Calculated properties

When ordered Cs₀.₅K₀.₅BiO₂ [C2] is calculated with DFT (PBEsol), the unit cell volume is 350.1 Å³ and the number of atoms in the cell is 16.
We ran DFT-LDA on thorium oxide sulfide [P4/nmm] and found that its unit cell volume (6 atoms) is 102.4 Å³.
We ran AM05 on NiAg [R-3m] and found that its unit cell volume (hexagonal axes, 12 atoms) is 163.2 Å³ and its volume per atom is 13.60 Å³.
When ordered In₀.₆Al₀.₄P [I4̄m2] is calculated with GFN1-xTB (tight binding), the unit cell volume (20 atoms) is 487.5 Å³.
When MgYScAl [F4̄3m] is calculated with DFT (r2SCAN), the unit cell volume (16 atoms) is 365.3 Å³.
We ran PET-OMat-S (machine-learned potential) on TiWCN [P3m1] and found that its unit cell volume is 41.23 Å³ and its number of atoms in the cell is 4.
When LiTlSnSb₂ [P4̄m2] is calculated with WC, the unit cell volume is 170.6 Å³ and the number of formula units Z is 1.
We ran DFT (r2SCAN) on V₄SiC₂ [Cmcm] and found that its unit cell volume (Z = 4) is 303.8 Å³.
When Ba₃Nb₅O₁₅ [P4/mbm] is calculated with DFT (r2SCAN), the unit cell volume (Z = 2) is 637.1 Å³ and the volume per atom is 13.85 Å³.
When scandium orthotantalate [C2/m] is calculated with r2SCAN0, the unit cell volume (Z = 4) is 323.5 Å³ and the volume per atom is 13.48 Å³.
We ran MACE-MPA-0 (machine-learned potential) on Hg₄SnS₄Te [R3m] and found that its unit cell volume (hexagonal axes, 30 atoms) is 714.7 Å³ and its volume per atom is 23.82 Å³.
When MnFe₈Pt₂Ni [Pmm2] is calculated with DFT (PBEsol) (remark: doubtful), the unit cell volume (12 atoms) is 139.9 Å³.